Calculated properties

Ca1 Cr1 H6 (#148) by HSE06 (remark: another spin order may be lower) -> net moment 2.62 μB/formula unit
Co4 Si1 Sn1 Ti2 (#166) by r2SCAN -> magnetic moment per formula unit 4.0 μB
Am1 Cl6 K2 (#14) by r2SCAN+rVV10 -> net moment per formula unit 5.00 μB
C1 Co2 Fe1 Sc1 (#123) by WC (remark: other calculations of this phase find no net moment) -> total magnetic moment per formula unit 0.97 μB
Br6 Rb2 Ti1 (#225) by r2SCAN+rVV10 -> net moment 0.00 μB/formula unit
Fe1 Ni5 (#123) by r2SCAN (remark: another spin order may be lower) -> total spin moment 6.40 μB per formula unit
CuCdSi3As5 (C2221) by r2SCAN+rVV10 -> total magnetic moment per formula unit 0.00 μB
B2 Co1 Fe1 Pd2 (#42) by PBEsol (remark: another spin order may be lower) -> total magnetization 3.34 μB per formula unit
Al1 Ni4 Si3 (#146) by r2SCAN -> total magnetic moment 0.00 μB/formula unit
I-AuBr (I41/amd) by r2SCAN+D4 -> total spin moment 0.00 μB per formula unit
ZnAl2GeP4 (I-42m) by HSE06 -> magnetic moment 0.00 μB per formula unit
π-phase Mg3FeAl9Si5 by r2SCAN -> total magnetic moment 0.00 μB per formula unit
NaBrO3 (P213) by r2SCAN -> total spin moment 0.00 μB per formula unit
FeAl (Pm-3m) by PBE+D2 (remark: other calculations of this phase find no net moment) -> total magnetization 0.68 μB per formula unit
RuPtCoAl3 (P4mm) by LAK (remark: another spin order may be lower) -> magnetic moment 0.5 μB per formula unit
Li3CrO4 (Pmn21) by HSE06 -> total spin moment 1.00 μB per formula unit
As1 N1 Zr3 (#63) by r2SCAN -> net moment 0.00 μB/formula unit
β-MoB by optB86b-vdW -> magnetic moment per formula unit 0.00 μB
V2CuSn (P21/m) by r2SCAN (remark: the magnetic order is undecided) -> net magnetisation per formula unit 0.00 μ_B
Bi1 Br3 (#167) by HSE06+D3 -> magnetic moment 0.00 μB/formula unit
Co1 O6 Sr4 (#167) by r2SCAN+U -> net moment per formula unit 1.00 μB
Ce3 La6 N10 (#12) by PBEsol -> magnetic moment per formula unit 0.00 μB
Fe2 Ge1 Sb1 Zr2 (#122) by HSE06 (remark: another spin order may be lower) -> total magnetic moment 3.03 μB per formula unit
Ag1 F3 (#62) by r2SCAN -> magnetic moment 0.00 μB/formula unit
Mn1 O6 Rb1 W1 Y1 (#4) by r2SCAN+U+rVV10 -> magnetic moment 0.00 μB per formula unit
B2 Ge2 O7 (#2) by r2SCAN -> magnetic moment 0.00 μB per formula unit
FeCo3Zn4O8 (Cm) by r2SCAN (remark: another spin order may be lower) -> net magnetic moment 7.10 μB per formula unit
Cl4 Na2 Ni1 (#55) by revPBE (remark: another spin order may be lower) -> total spin moment per formula unit 2.00 μB
Sc3 Te1 (#62) by r2SCAN -> total spin moment 0.00 μB per formula unit
Sc8Zr4Ti8N19 (R-3m) by r2SCAN -> magnetic moment per formula unit 0.00 μB
Fe1 Os1 (#221) by r2SCAN -> net magnetic moment 0.00 μB/formula unit
Rh5Co (P-3m1) by r2SCAN+rVV10 -> total magnetic moment 2.87 μB per formula unit